First-principles data

La<sub>4</sub>BiSe<sub>3</sub> (space group Pmmm) by r2SCAN → ρ<sub>calc</sub> 6.78 g/cc, energy relative to competing phases 35 meV/atom, atomisation energy per atom 5.18 eV atom⁻¹, density of states at the Fermi level 0.58 per eV per atom
lutetium hafnate (Lu<sub>2</sub>Hf<sub>2</sub>O<sub>7</sub>) (space group C2/m) by r2SCAN → ρ<sub>calc</sub> 7.92 g/cc, energy relative to competing phases 129 meV/atom, atomisation energy per atom 7.47 eV atom⁻¹ [lab value: Lu2Hf2O7 (disordered fluorite, Fm-3m): density = 9.4 g/cm³ (approximate value)]